HSE12 run on AgAlSiSe4 [I-4] finished: unit cell volume = 347.8 Å³, number of formula units Z = 2, volume per atom = 24.84 Å³
DFT (LDA) run on Cd2HgS2Te [I-4m2, tetragonal] finished: unit cell volume = 321.8 Å³, number of atoms in the cell = 12
r2SCAN+rVV10 run on Ho3NTe3 [P2_1/c, monoclinic] finished: unit cell volume (Z = 4) = 768.3 Å³
SevenNet-l3i5 (machine-learned potential) run on GeSi3O8 [Pmmm] finished: unit cell volume = 101.0 Å³, number of formula units Z = 1